{"formula": "HfPd2Cu", "sg": "I4/mmm", "xc": "PET-OMat-S (machine-learned potential)", "unit cell volume [Å³]": 124.2, "number of formula units Z": 2}